Calculated properties

FeNbO4 [C2/m] / r²SCAN+U / unit cell volume (24 atoms): 307.4 Å³
K3Ag2Cl5 [Imm2] / r²SCAN+rVV10 / unit cell volume (Z = 2): 522.8 Å³
Ta3WAl12 [Immm] / EAM (force field) / unit cell volume (32 atoms): 538.8 Å³
CaHfAu2Ge2 [P-4m2] / DFT (PBE) / unit cell volume: 132.2 Å³ / number of atoms in the cell: 6